LDA gives Cs2AuInBr6 [Fm-3m] a cell volume V (40 atoms) of 1246 Å³ and a volume per atom of 31.14 Å³.